Computed values

Compound	Symmetry	Method	Result
rhombohedral In₆GaSbAs₆	R3m, No. 160	PET-OMat-S (machine-learned potential)	cell volume (hexagonal axes, Z = 3) 1248 Å³
alpha-NiS	P63/mmc	DFT (PBEsol)	unit-cell volume 50.98 Å³; number of formula units Z 2
rhombohedral PtSe₂	R3̄m, No. 166	rev-vdW-DF2	unit cell volume (hexagonal axes, Z = 3) 205.0 Å³
orthorhombic K₂ReF₈	Pnma, No. 62	r2SCAN+rVV10	conventional cell volume 604.1 Å³; number of formula units Z 4
Be2Zr	P6/mmm	DFT (PBEsol)	volume of the unit cell (Z = 1) 39.99 Å³
Hf5C2	R-3m	DFT (r2SCAN)	unit-cell volume (hexagonal axes, Z = 3) 358.3 Å³
trigonal Ga₄TeSe₂S	P3m1, No. 156	PBE+D3(BJ)	unit cell volume (8 atoms) 201.2 Å³; volume per atom 25.15 Å³
tetragonal Cs₂AuInBr₆	P4/mmm, No. 123	PET-OMAD-S (machine-learned potential)	unit-cell volume (Z = 1) 326.3 Å³
monoclinic K₂UTiS₆	Cm, No. 8	DFT (r2SCAN)	conventional cell volume 486.2 Å³; number of formula units Z 2; volume per atom 24.31 Å³
rhombohedral In₇P₄As₃	R3m, No. 160	DFT (r2SCAN)	cell volume (hexagonal axes) 1130 Å³; number of formula units Z 3
tetragonal Mn₂Fe₃Al	P4/mmm, No. 123	DFT (PBEsol)	unit-cell volume 66.05 Å³; number of atoms in the cell 6
Cs2PdSe4	C2/m	r2SCAN+rVV10	conventional cell volume 459.9 Å³; number of formula units Z 2; volume per atom 32.85 Å³